First-principles data

BaMgCu2Al2 (P-3m1) | r2SCAN-L | conventional cell volume (Z = 1): 128.4 Å³ | volume per atom: 21.40 Å³
SnCu (P6/mmm) | LDA | conventional cell volume: 108.4 Å³ | number of formula units Z: 3
Sr2CrN3 (P-1) | r2SCAN | volume of the unit cell: 186.6 Å³ | number of formula units Z: 2 | volume per atom: 15.55 Å³
CdMn4O5 (I-4) | r2SCAN+U | volume of the unit cell: 276.6 Å³ | number of atoms in the cell: 20
CeS2 (P4/nmm) | r2SCAN | cell volume: 127.8 Å³ | number of atoms in the cell: 6
Cd4HgS2Se3 (Cm) | Stillinger-Weber (force field) | unit-cell volume (20 atoms): 532.1 Å³
MnFe5Se6 (P-3m1) | MACE-MPA-0 (machine-learned potential) | volume of the unit cell: 196.3 Å³ | number of atoms in the cell: 12
Ba4SnS5 (I4/m) | LDA | cell volume: 588.1 Å³ | number of formula units Z: 2
Ge2C (I-4m2) | SevenNet-0 (machine-learned potential) (remark: doubtful: it relaxed to a cell whose proportions differ from the given one's by over 8%) | unit cell volume: 181.4 Å³ | number of formula units Z: 4
AgAuIn2 (P-3m1) | rSCAN | unit cell volume (Z = 1): 90.80 Å³
ZrAu2 (I4/mmm) | PBEsol | conventional cell volume (Z = 2): 109.6 Å³
MgIn2SeSTe2 (P1) | PBEsol | unit cell volume (Z = 1): 213.9 Å³ | volume per atom: 30.56 Å³
C6H6Li2O6 (C2/m) | r2SCAN+rVV10 | unit cell volume (Z = 4): 697.6 Å³ | volume per atom: 8.720 Å³
LiNiPO4 (Cmcm) | r2SCAN+U | unit cell volume: 267.4 Å³ | number of formula units Z: 4
Ti3GaC (P4/mbm) | PET-OMAD-S (machine-learned potential) (remark: doubtful) | volume of the conventional unit cell (10 atoms): 139.6 Å³
InAs (Pbam) | r2SCAN+rVV10 | conventional cell volume (Z = 8): 460.2 Å³
Ba2SrTi3O9 (Cm) | PBE | unit-cell volume: 390.3 Å³ | number of atoms in the cell: 30 | volume per atom: 13.01 Å³
CrSiTe3 (R-3) | rev-vdW-DF2 | unit cell volume (hexagonal axes): 820.5 Å³ | number of formula units Z: 6 | volume per atom: 27.35 Å³
ScHBrI (P63mc) | rVV10 | unit-cell volume: 175.0 Å³ | number of atoms in the cell: 8
SnPbTi2O6 (I4mm) | HSE06 | unit-cell volume: 270.4 Å³ | number of formula units Z: 2 | volume per atom: 13.52 Å³
BaRhSi (P213) | r2SCAN | unit-cell volume: 292.6 Å³ | number of formula units Z: 4 | volume per atom: 24.38 Å³
NaCl-type CsI | r2SCAN | unit cell volume: 472.2 Å³ | number of formula units Z: 4 | volume per atom: 59.02 Å³
CBiO3 (R-3m) | r2SCAN+D3(BJ) | cell volume V (hexagonal axes): 403.6 Å³ | number of atoms in the cell: 30
LaSn (P21/m) | r2SCAN | cell volume: 129.1 Å³ | number of formula units Z: 2